Simulation summary

| compound | space group | method | result |
|---|---|---|---|
| CuCrO2 | R-3m | r2SCAN+U | total magnetic moment 0.00 μB/formula unit |
| Pt₁₂Mn₃Ta | P4/mmm, tetragonal | r2SCAN meta-GGA | total spin moment per formula unit 14.20 μB |
| NaAgFe2S4 | I-4 | r2SCAN meta-GGA | net moment 0.00 μB/formula unit |
| Ni₄Co₃Mo | I4/mmm, tetragonal | DFT-LDA | magnetic moment per formula unit 4.55 μB |
| BeNiCeSi₂ | I4̄m2, tetragonal | r2SCAN meta-GGA | net magnetic moment 0.00 μB per formula unit |
| CsSb₂Se₄ | P1̄, triclinic | r2SCAN+rVV10 | magnetic moment 0.00 μB per formula unit |
| Ti₄H₇ | P4̄3m, cubic | GGA-PBE | magnetic moment per formula unit 0.00 μB |
| Ni₃Ca₂F₁₂ | R3, rhombohedral | r2SCAN+U | net moment per formula unit 0.00 μB |
| NaBaP | P-62m | r2SCAN+rVV10 | total magnetic moment 0.00 μB per formula unit |
| NOF₃ | Pnma, orthorhombic | HSE06+D3 | net magnetic moment per formula unit 0.00 μB |
| B2 TiCo | Pm-3m | r2SCAN meta-GGA | magnetic moment per formula unit 0.86 μB |
| GaCo₄Fe | C2/m, monoclinic | TM | magnetic moment per formula unit 8.84 μB |